DFT results

Cu-Zr-Al-Co-Hf metallic glass (44 at.% Zr, 8 at.% Al, 2 at.% Co and 2 at.% Hf, balance Cu) was studied in r2SCAN (remark: a learned potential made the glass), where its S_vib(300 K) equals 4.29 k_B per atom and its energy of zero-point motion equals 28.9 meV per atom.
Within r2SCAN, ordered Sr0.5Ca0.5WO4 (I-4m2) is found to have a C_v(50 K) of 31.2 J/(mol K), a C_v(100 K) of 64.2 J/(mol K), a C_v(200 K) of 97.8 J/(mol K), a C_v(298 K) of 114.6 J/(mol K), a C_v(600 K) of 136.8 J/(mol K) and a C_v(1000 K) of 144.6 J/(mol K).
Within r2SCAN, Y5PdGa2 (Pbam) is found to have a formation energy relative to the convex hull of 50 meV per atom, a cohesion energy of 4.39 eV/atom, an electronic density of states at the Fermi level N(E_F) of 0.63 per eV per atom, a γ_band of 11.92 mJ/(mol K²) and a density of 5.58 g/cm³.
Within PBEsol+DMFT, TiCo (Pm-3m) is found to have a Sommerfeld coefficient γ of 9.654 mJ/(mol K²).
Within r2SCAN, MgV3Ru4 (P4/mmm) is found to have a formation energy relative to the convex hull of 4 meV per atom, a cohesion energy of 5.46 eV/atom, an electronic density of states at the Fermi level N(E_F) of 0.64 per eV per atom, a γ_band of 12.08 mJ/(mol K²) and a density of 8.77 g/cm³.
HfZr2Mn9 (P3m1) was studied in r2SCAN, where its formation energy relative to the convex hull equals 36 meV per atom, its cohesion energy equals 4.00 eV/atom, its electronic density of states at the Fermi level N(E_F) equals 0.71 per eV per atom, its γ_band equals 20.0 mJ/(mol K²), its density equals 7.42 g/cm³ and its heat of formation with spin-orbit effects included equals -0.098 eV/atom.
MgTiZn6 (P4/mmm) was studied in r2SCAN, where its formation energy relative to the convex hull equals 71 meV per atom, its cohesion energy equals 2.01 eV/atom, its electronic density of states at the Fermi level N(E_F) equals 0.52 per eV per atom, its γ_band equals 9.84 mJ/(mol K²) and its density equals 6.37 g/cm³.
B2 TiFe was studied in r2SCAN, harmonic, where its band-edge frequency ratio f_upper/f_lower of the first phononic bandgap calculated with r2SCAN (1 if no gap exists) equals 1, its zero-point vibrational energy (ZPVE) from the r2SCAN meta-GGA equals 46.3 meV per atom and its DFT (r2SCAN) vibrational entropy at T = 298 K equals 45.4 J/(mol K). In experiments on TiFe (Pm-3m), the standard entropy is 52.72 J/(mol K) (298 K).
Within PBEsol+DMFT, WTi3 (Cmmm) is found to have a Sommerfeld coefficient γ of 22.696 mJ/(mol K²).
La3Ni2N3P2 (I4/mmm) was studied in PBEsol+DMFT, where its Sommerfeld coefficient γ equals 5.32 mJ/(mol K²).
W4Ni (I4/m) was studied in PBEsol+DMFT, where its Sommerfeld coefficient γ equals 10.440 mJ/(mol K²).
Ba5Nb4O15 (P-3m1) was studied in r2SCAN, where its phonon entropy at 50 K equals 48 J/(mol K), its phonon entropy at 100 K equals 168 J/(mol K), its phonon entropy at 200 K equals 394 J/(mol K), its phonon entropy at 298 K equals 571 J/(mol K), its phonon entropy at 600 K equals 941 J/(mol K) and its phonon entropy at 1000 K equals 1236 J/(mol K).
K2NaCdI6 (P1) was studied in r2SCAN+rVV10, where its formation energy relative to the convex hull equals 67 meV per atom, its cohesion energy equals 2.43 eV/atom, its electronic density of states at the Fermi level N(E_F) equals 0.05 per eV per atom, its γ_band equals 1.2 mJ/(mol K²), its density equals 4.10 g/cm³ and its heat of formation with spin-orbit effects included equals -1.111 eV/atom.
CuPd4In (Cmmm) was studied in PBEsol+DMFT, where its Sommerfeld coefficient γ equals 4.122 mJ/(mol K²).
Zr2Pd9Ga (P4/mmm) was studied in r2SCAN, where its formation energy relative to the convex hull equals 0.0 meV per atom, its cohesion energy equals 5.00 eV/atom, its electronic density of states at the Fermi level N(E_F) equals 0.20 per eV per atom, its γ_band equals 5.8 mJ/(mol K²) and its density equals 10.76 g/cm³.
Within r2SCAN, harmonic, ordered CaSn0.9375Si0.0625O3 (P-1) is found to have a band-edge frequency ratio f_upper/f_lower of the first phononic bandgap calculated with r2SCAN (1 if no gap exists) of 1.04, a zero-point vibrational energy (ZPVE) from the r2SCAN meta-GGA of 63.7 meV per atom and a DFT (r2SCAN) vibrational entropy at T = 298 K of 96.5 J/(mol K).
LaMgPtZn2 (Imm2) was studied in r2SCAN, where its formation energy relative to the convex hull equals 43 meV per atom, its cohesion energy equals 3.49 eV/atom, its electronic density of states at the Fermi level N(E_F) equals 0.56 per eV per atom, its γ_band equals 6.65 mJ/(mol K²), its density equals 7.92 g/cm³ and its heat of formation with spin-orbit effects included equals -0.627 eV/atom.
Ba2CaGa2P4 (C2/m) was studied in r2SCAN+rVV10, where its phonon entropy at 50 K equals 34.2 J/(mol K), its phonon entropy at 100 K equals 102.6 J/(mol K), its phonon entropy at 200 K equals 217.8 J/(mol K), its phonon entropy at 298 K equals 297.9 J/(mol K), its phonon entropy at 600 K equals 449.1 J/(mol K) and its phonon entropy at 1000 K equals 562.5 J/(mol K).
Fe2Co7 (P-31m) was studied in PBEsol+DMFT, where its Sommerfeld coefficient γ equals 99.54 mJ/(mol K²).
Within r2SCAN, Mg2AuN (R-3m) is found to have a formation energy relative to the convex hull of 97 meV per atom, a cohesion energy of 3.57 eV/atom, an electronic density of states at the Fermi level N(E_F) of 0.17 per eV per atom, a γ_band of 1.60 mJ/(mol K²), a density of 7.46 g/cm³ and a heat of formation with spin-orbit effects included of -0.650 eV/atom.
Within r2SCAN+rVV10, amorphous zinc gallium germanium oxide (Ga/(Zn+Ga+Ge) = 0.29, Ge/(Zn+Ga+Ge) = 0.29) (remark: a learned potential made the glass) is found to have a S_vib(300 K) of 2.47 k_B per atom and an energy of zero-point motion of 69.3 meV per atom.
ordered NiGe0.125Si0.875 (P-1) was studied in r2SCAN, quasi-harmonic to first order, at constant pressure, with the electrons' part, if any, where its constant-pressure heat capacity C_p at room temperature computed with the r2SCAN functional equals 44.8 J/(mol K).
Within PBEsol+DMFT, TiPtAg (I4mm) is found to have a Sommerfeld coefficient γ of 4.173 mJ/(mol K²).
Within r2SCAN, ErAuIn (P-62m) (remark: 4f levels left out) is found to have a formation energy relative to the convex hull of 0.0 meV per atom, an electronic density of states at the Fermi level N(E_F) of 0.32 per eV per atom, a γ_band of 2.25 mJ/(mol K²), a density of 11.96 g/cm³ and a heat of formation with spin-orbit effects included of -0.871 eV/atom.
Within r2SCAN+rVV10, La8SnBi4Te3 (R-3m) is found to have a formation energy relative to the convex hull of 7 meV per atom, a cohesion energy of 4.93 eV/atom, an electronic density of states at the Fermi level N(E_F) of 0.33 per eV per atom, a γ_band of 12.3 mJ/(mol K²), a density of 7.19 g/cm³ and a heat of formation with spin-orbit effects included of -1.485 eV/atom.
TaVGe4 (C2/m) was studied in r2SCAN, where its formation energy relative to the convex hull equals 137 meV per atom, its cohesion energy equals 4.79 eV/atom, its electronic density of states at the Fermi level N(E_F) equals 0.33 per eV per atom, its γ_band equals 4.62 mJ/(mol K²), its density equals 9.43 g/cm³ and its heat of formation with spin-orbit effects included equals -0.099 eV/atom.
WMo4Cr (P4/mmm) was studied in r2SCAN, where its formation energy relative to the convex hull equals 88 meV per atom, its cohesion energy equals 5.58 eV/atom, its electronic density of states at the Fermi level N(E_F) equals 0.48 per eV per atom, its γ_band equals 6.72 mJ/(mol K²), its density equals 11.37 g/cm³ and its heat of formation with spin-orbit effects included equals 0.089 eV/atom.
Within r2SCAN, orthorhombic YF3 (Pnma) is found to have a static bulk modulus of 116 GPa, a constant-pressure heat capacity at room temperature of 87.6 J/(mol K) and a specific heat c at room temperature of 0.599 kJ/(kg K). Experiment gives YF3 (Pnma) a heat capacity of 86.9 J/(mol K) (298 K).
La2BiCuS5 (Pnma) was studied in r2SCAN, where its C_v(50 K) equals 73.8 J/(mol K), its C_v(100 K) equals 144.0 J/(mol K), its C_v(200 K) equals 196.2 J/(mol K), its C_v(298 K) equals 210.6 J/(mol K), its C_v(600 K) equals 221.4 J/(mol K) and its C_v(1000 K) equals 223.2 J/(mol K).
CaSc2MoO6 (P1) was studied in r2SCAN+U, where its phonon entropy at 50 K equals 6 J/(mol K), its phonon entropy at 100 K equals 33 J/(mol K), its phonon entropy at 200 K equals 108 J/(mol K), its phonon entropy at 298 K equals 177 J/(mol K), its phonon entropy at 600 K equals 328 J/(mol K) and its phonon entropy at 1000 K equals 450 J/(mol K).
Pd2P (Fm-3m) was studied in PBEsol+DMFT, where its Sommerfeld coefficient γ equals 4.440 mJ/(mol K²).
Within r2SCAN+rVV10, BaAu3Sb (Cmcm) is found to have a formation energy relative to the convex hull of 43 meV per atom, a cohesion energy of 3.89 eV/atom, an electronic density of states at the Fermi level N(E_F) of 0.29 per eV per atom, a γ_band of 3.45 mJ/(mol K²), a density of 11.26 g/cm³ and a heat of formation with spin-orbit effects included of -0.589 eV/atom.